First-principles data

compound & space group & functional & remark & total spin moment per formula unit [μB] \\
\hline
CuAl2O4 & Fd-3m & revPBE+D3 & - & 1.00 \\
ZrYN2 & P4/mmm, #123 & DFT (r2SCAN) & - & 0.00 \\
TaCrSr2O6 & P4/mbm, #127 & PBEsol+SOC & not the ground state & 2.95 \\
Rh2MnGa & P4/mmm, #123 & MVS & other calculations of this phase find no net moment & 4.50 \\